Simulation summary

Q: What does PBEsol give for V$_{2}$PdAuS$_{4}$ (space group #164) (remark: without LO-TO splitting)?
A: The top zone-centre optical mode is 538 cm⁻¹.

Task: estimate the MS2 result for Zn$_{4}$OTeS$_{2}$ (space group #111) (remark: doubtful: it includes the strain energy of another functional's geometry).
Answer: Zn$_{4}$OS$_{3}$–Zn$_{4}$OTe$_{3}$ mixing energy (P$\bar{4}$3m endmembers as reference) 47.57 meV per atom

Q: What does r²SCAN+rVV10 give for Ba$_{7}$ZnBi$_{2}$O$_{2}$ (space group #139)?
A: The magnetic moment is 0.2 Bohr magnetons per atom.

Q: What does r²SCAN+SOC give for V2MoIr (space group Fm-3m)?
A: The average volume per atom is 14 Å3/atom.

Task: estimate the r2SCAN result for the (100) surface of Ca2Pd3GaSi4 (space group P-4m2) (ending in CaPdGaSi2 over CaPd2Si2).
Answer: WF 4.1 eV

Task: estimate the rev-vdW-DF2 result for cinnabar-type HgO (remark: doubtful: the k-points may have missed a band edge, or a crossing of bands).
Answer: conduction-band effective mass 1.79 mₑ

Q: What does DD-r²SCANH give for ordered Mg$_{0.75}$Cd$_{0.125}$Zn$_{0.125}$S (space group #123)?
A: The calculated band-gap energy is 1.8 eV.

Task: estimate the r2SCAN result for Y$_{3}$AsSe$_{2}$ (space group #71).
Answer: average volume per atom 24 Å3/atom

Task: estimate the r²SCAN+rVV10 result for MnUTe3 (space group Cmcm).
Answer: Drude plasma energy ħΩ_p 1.31 eV, rms band velocity at the Fermi level 1.96 ×10⁵ m/s, interconnect figure of merit ρλ 64.0 ×10⁻¹⁶ Ω m², smallest principal plasma frequency 0.79 eV, largest principal plasma frequency 1.72 eV and resistivity × MFP along the best axis 38.8 ×10⁻¹⁶ Ω m²

Q: What does r2SCAN give for Ce$_{2}$Rh$_{3}$Bi$_{5}$ (space group #36)?
A: The Bi 6s orbital occupancy per atom is 1.7, the bismuth 6s band centre (filled states only, Fermi level at zero) is -11.41 eV, the Bi 6p orbital occupancy per atom is 3.1 and the bismuth 6p band centre (filled states only, Fermi level at zero) is -3.46 eV.

Q: What does r2SCAN give for P (space group Imma)?
A: The R at λ = 450 nm is 62 %, the R at λ = 550 nm is 65 %, the R at λ = 633 nm is 63 % and the R at λ = 650 nm is 62 %.

Q: What does MS2 give for CoCl$_{2}$ (space group #225) (remark: not the ground state; doubtful: it includes the strain energy of another functional's geometry)?
A: The energy difference ΔE with respect to the R$\bar{3}$m phase is 364.8 meV per atom.

Q: What does r²SCAN with HSE06 band edges give for a sulfur-on-germanium antisite defect ($\mathrm{S_{Ge}}$) in ordered Ge$_{0.5}$Si$_{0.5}$S$_{2}$ (space group #82) (in the growth that favours it most)?
A: The energy of formation for net charge +2 with the electron chemical potential at the VBM is 0.72 eV, the energy of formation for net charge +1 with the electron chemical potential at the VBM is 1.25 eV, the energy of formation for net charge 0 with the electron chemical potential at the VBM is 2.46 eV, the energy of formation for net charge -1 with the electron chemical potential at the VBM is 4.68 eV and the energy of formation for net charge -2 with the electron chemical potential at the VBM is 7.37 eV.

Q: What does HSE06 give for PtCu$_{3}$Al$_{3}$ (space group #160)?
A: The formation enthalpy is -0.3 eV atom⁻¹.

Task: estimate the r2SCAN result for Cs$_{3}$SbO$_{3}$ (space group #198).
Answer: powder d$_{eff}$ 0.18 pm/V, largest second-harmonic generation d coefficient for all-parallel polarisations 0.24 pm/V, n 1.808 and nonlinear optical Miller delta δ$_{M}$ 0.015 pm/V

Task: estimate the r²SCAN shifted to the HSE06 gap with spin–orbit coupling result for Pb$_{2}$IBrF$_{2}$ (space group #99).
Answer: static refractive index n(0) 2.36, high-frequency dielectric constant 5.58, RI at 589 nm 2.52, zero-frequency electronic birefringence Δn(0) 0.233, Δn(589 nm) 0.296 and direct optical absorption onset E$_{onset}$ at 1 μm⁻¹ 3.10 eV

Q: What does r2SCAN give for Sc$_{4}$Ti$_{3}$O$_{12}$ (space group #2)?
A: The m* of holes at 18° from the normal to (100) is 2.8 mₑ, the hole mass 6° off [01$\bar{1}$] is 6.8 mₑ and the hole mass 30° off [1$\bar{1}$$\bar{1}$] is 9.9 mₑ.

Task: estimate the LDA result for Sn2Pb3Si3 (space group Cmm2).
Answer: lowest optical phonon frequency at Γ (imaginary shown as negative) 25.64 cm⁻¹

Task: estimate the PBEsol result for ordered Mg$_{0.6}$Hg$_{0.2}$Zn$_{0.2}$S (space group #160) (+1.5% biaxial strain in the (11-20) plane).
Answer: average volume per atom 23 Å3/atom

Task: estimate the r2SCAN result for Nb$_{2}$IrPd (space group #123).
Answer: Nb 4d orbital occupancy per atom 4.2, niobium 4d band centre (filled states only, Fermi level at zero) -2.45 eV, Ir 5d orbital occupancy per atom 7.9, iridium 5d band centre (filled states only, Fermi level at zero) -3.15 eV, Pd 4d orbital occupancy per atom 9.1 and palladium 4d band centre (filled states only, Fermi level at zero) -3.91 eV

Q: What does r2SCAN give for Ca$_{2}$Rh$_{3}$Sb (space group #166)?
A: The shear elastic modulus is 50.0 GPa, the elastic modulus is 131 GPa, the negative ratio of transverse to axial strain is 0.31, the density ρ is 7.43 g/cm^3, the bulk modulus of elasticity is 117 GPa and the universal elastic anisotropy index is 0.60.

Q: What does r2SCAN give for Ta2RuAu (space group I4/mmm)?
A: The Fermi-level DOS projected onto Ta 5d orbitals (per eV per Ta atom) is 0.85, the Fermi-level DOS projected onto Ru 4d orbitals (per eV per Ru atom) is 0.58 and the Fermi-level DOS projected onto Au 5d orbitals (per eV per Au atom) is 0.084.

Task: estimate the MACE-MPA-0 (machine-learned potential) result for ordered CdSe$_{0.375}$S$_{0.125}$Te$_{0.5}$ (space group #6).
Answer: average volume per atom 33 Å3/atom

Task: estimate the r2SCAN result for LiRhIn$_{2}$ (space group #225).
Answer: real part of the dielectric constant at a wavelength of 633 nm -0.48 and imaginary part of the dielectric function at 633 nm 8.9

Task: estimate the r²SCAN with spin–orbit coupling result for hole transport in WSb$_{2}$O$_{6}$ (space group #2).
Answer: Seebeck coefficient at 900 K and a carrier concentration of 1e+18 cm⁻³ 745 μV/K, Seebeck coefficient at 900 K and a carrier concentration of 1e+19 cm⁻³ 547 μV/K, Seebeck coefficient at 900 K and a carrier concentration of 1e+20 cm⁻³ 349 μV/K and Seebeck coefficient at 900 K and a carrier concentration of 1e+21 cm⁻³ 155 μV/K

Q: What does HSE06+D3 give for a sheet of ZrPt2Se5Te (space group Cm) (2 layers)?
A: The cleavage energy is 0.3 J/m².

Q: What does PET-MAD-S 1.6 (machine-learned potential) give for Pb$_{5}$SnTe$_{6}$ (space group #12) (remark: without LO-TO splitting)?
A: The top zone-centre optical mode is 107 cm⁻¹.

Q: What does r2SCAN give for Y$_{6}$GaSi$_{2}$ (space group #71)?
A: The free-carrier plasma energy without interband screening is 1.22 eV, the smallest principal Drude plasma energy ħω_p is 1.09 eV, the lowest volume plasmon energy E$_{p}$ is 13.61 eV, the total solar absorptance of an opaque surface is 48 %, the luminous transmittance of a 10 nm thick film is 27 % and the width of the hyperbolic frequency range is 0.00 eV.

Task: estimate the r2SCAN result for TmZnAl (space group P63/mmc).
Answer: avg. Bader vol. (Tm) 16.8 Å3, avg. Bader vol. (Zn) 24.2 Å3 and avg. Bader vol. (Al) 18.1 Å3

Task: estimate the rVV10 result for C4H6O2 (space group Fdd2) (at 4 GPa).
Answer: conduction-band effective mass 1.65 mₑ

Task: estimate the r2SCAN result for SrPd3In2 (space group P63/mmc).
Answer: Pd–In nearest-neighbor distance 2.70 Å and Sr–Pd nearest-neighbor distance 3.25 Å

Task: estimate the PBEsol result for ordered BiTe$_{1.5}$S$_{0.5}$ (space group #1) (remark: doubtful: the gap is so narrow that the bands may be crossed or inverted).
Answer: calculated band-gap energy 0.0 eV